With DFT (r2SCAN), we obtain for CsAsF4 (P21) a highest piezoelectric coupling k² for thickness-shear vibration of 5.1 %.